First-principles data

| Crystal | Space group | Method | Result |
|---|---|---|---|
| Ca3SbBO3 | P63/mmc | r²SCAN | density 3.43 g/cm³; energy above competing phases -42 meV/atom; cohesive energy 5.54 eV/atom |
| Ba8Ni | P-6m2 | r²SCAN | volume 58.6 Å³/atom |
| cubic BAs | F-43m | LDA | mean electron mass 0.29 m_e |
| Co2LaB2 | I4/mmm | CHGNet 0.3.0 (machine-learned potential) | lowest optical phonon at the zone centre (negative if imaginary) 76.90 cm⁻¹ |